First-principles data

We ran DFT-r2SCAN on rhombohedral In2SrP2 [R-3m, #166] and found that its net moment per formula unit is 0.00 μB.